At the r²SCAN level, LaMg₄Zn₈ (space group I4/mmm, #139) shows an E_hull of 0.0 meV atom⁻¹, an E_coh of 1.97 eV per atom, a Fermi-level density of states of 0.23 per eV per atom, a γ_band of 7.2 mJ/(mol K²) and a calculated density of 5.52 g/cc.
According to r²SCAN, NiIr₂ (space group P-3m1, #164) has an E_hull of 43 meV atom⁻¹, an E_coh of 6.27 eV per atom, a Fermi-level density of states of 1.06 per eV per atom, a γ_band of 7.47 mJ/(mol K²), a calculated density of 18.6 g/cc and a ΔEf with SOC of 0.017 eV per atom.
According to r²SCAN, Sc4ZrRh (space group C2/m) has an E_hull of 58 meV atom⁻¹, an E_coh of 4.87 eV per atom, a Fermi-level density of states of 0.84 per eV per atom, a γ_band of 11.88 mJ/(mol K²) and a calculated density of 4.77 g/cc.
According to r²SCAN, VMnAs₂ (space group P-3m1, #164) has an E_hull of 22 meV atom⁻¹, an E_coh of 3.94 eV per atom, a Fermi-level density of states of 0.36 per eV per atom, a γ_band of 3.36 mJ/(mol K²) and a calculated density of 6.37 g/cc.